Q: What does r2SCAN give for Cs1 F1 O7 P2 Si1 (P21)?
A: The electronic contribution to the dielectric constant is 2.35, the ionic dielectric constant ε_ion is 3.35, the index of refraction (n) is 1.53, the double refraction is 0.017, the sub-bandgap reflectance is 0.044 and the electronic polarisability is 13.0 Å³ per formula unit.

Q: What does r2SCAN+U and HSE06 give for O4 Ti1 V1 (Pmn21)?
A: The electronic contribution to the dielectric constant is 5.39, the ionic dielectric constant ε_ion is 20.6, the index of refraction (n) is 2.32, the double refraction is 0.143, the sub-bandgap reflectance is 0.158 and the electronic polarisability is 9.61 Å³ per formula unit.

Task: estimate the HSE06 result for Cu3 La1 Te3 (R-3).
Answer: electronic contribution to the dielectric constant 10.2, index of refraction (n) 3.20, double refraction 0.164, sub-bandgap reflectance 0.274 and electronic polarisability 31.4 Å³ per formula unit

Task: estimate the HSE06 result for niobium iron antimonide half-Heusler.
Answer: electronic contribution to the dielectric constant 19.9, index of refraction (n) 4.46, double refraction 0.000, sub-bandgap reflectance 0.401 and electronic polarisability 10.7 Å³ per formula unit

Q: What does HSE06 give for CaFeF5 (P21/c)?
A: The electronic contribution to the dielectric constant is 2.19, the index of refraction (n) is 1.48, the double refraction is 0.012, the sub-bandgap reflectance is 0.038 and the electronic polarisability is 6.76 Å³ per formula unit.

Q: What does HSE06 give for H8 O8 Pt1 Sr2 (P21/c)?
A: The electronic contribution to the dielectric constant is 3.01, the index of refraction (n) is 1.73, the double refraction is 0.028, the sub-bandgap reflectance is 0.072 and the electronic polarisability is 17.3 Å³ per formula unit.

Task: estimate the r2SCAN result for H6 Mg2 Ru1 (Fm-3m) (remark: has imaginary modes).
Answer: electronic contribution to the dielectric constant 4.82, index of refraction (n) 2.19, double refraction 0.000, sub-bandgap reflectance 0.140, electronic polarisability 9.63 Å³ per formula unit and highest polar longitudinal optical phonon frequency 1841 cm-1

When SrCl2 (Fm-3m) is measured, the electronic permittivity is 2.72 (fluorite, low temperature).
Q: What does revPBE give for fluorite-type strontium dichloride (Fm-3m)?
A: The electronic contribution to the dielectric constant is 2.78.

Q: What does HSE06 give for Hf1 O6 Ti2 (C2/m)?
A: The electronic contribution to the dielectric constant is 4.86, the index of refraction (n) is 2.20, the double refraction is 0.124, the sub-bandgap reflectance is 0.141 and the electronic polarisability is 13.9 Å³ per formula unit.

Q: What does HSE06 give for Li2C2N8·2H2O (P-1)?
A: The electronic contribution to the dielectric constant is 2.46, the index of refraction (n) is 1.57, the double refraction is 0.273, the sub-bandgap reflectance is 0.049 and the electronic polarisability is 13.8 Å³ per formula unit.

Task: estimate the r2SCAN result for orthorhombic calcium hafnium oxide.
Answer: electronic contribution to the dielectric constant 4.09, ionic dielectric constant ε_ion 25.5, index of refraction (n) 2.02, double refraction 0.017, sub-bandgap reflectance 0.114 and electronic polarisability 7.68 Å³ per formula unit

Task: estimate the r2SCAN and r2SCAN+rVV10 result for Sr3CaSb2S (Immm).
Answer: electronic contribution to the dielectric constant 7.83, ionic dielectric constant ε_ion 43.0, index of refraction (n) 2.80, double refraction 0.141, sub-bandgap reflectance 0.224 and electronic polarisability 40.1 Å³ per formula unit